formula	space group	method	result
cubic Ag6NBr3	Fm-3m	PET-OMat-S (machine-learned potential)	unit cell volume 929.0 Å³; number of formula units Z 4
trigonal Zr2VCN2	P3m1	DFT-PBEsol	cell volume 65.36 Å³; number of atoms in the cell 6
tetragonal NaAlGeSe4	I-4	DFT-r2SCAN	cell volume 380.0 Å³; number of atoms in the cell 14
rhombohedral Li3Ni3TeO8	R-3m	PBE+U	unit cell volume (hexagonal axes) 460.8 Å³; number of atoms in the cell 45
USb	Pm-3m	DFT-PBEsol	volume of the unit cell 49.25 Å³; number of atoms in the cell 2; volume per atom 24.62 Å³
Sc2InAlGaN5	Cm	SCAN+rVV10	volume of the unit cell 212.4 Å³; number of atoms in the cell 20; volume per atom 10.62 Å³
tetragonal TiVCu4In2	P4/mmm	DFT-r2SCAN	unit cell volume 118.9 Å³; number of formula units Z 1
chalcopyrite magnesium germanium diarsenide	-	r2SCAN+rVV10	unit cell volume (16 atoms) 390.7 Å³